{"formula": "Cs₅H₃I₂", "sg": "No. 12", "xc": "r2SCAN+rVV10", "energy above hull [meV/atom]": 35, "cohesive energy [eV/atom]": 2.25, "density [g/cm³]": 3.69, "formation energy with spin-orbit coupling [eV/atom]": -0.861}
{"formula": "CsLa₃CBr₆", "sg": "No. 12", "xc": "r2SCAN+rVV10", "energy above hull [meV/atom]": 0.0, "cohesive energy [eV/atom]": 4.70, "density [g/cm³]": 4.71}